Calculated properties

crystal & symmetry & theory & formation energy [eV/atom] \\
\hline
NaIn(TeO3)2 & Pbca & BLYP & -1.30 \\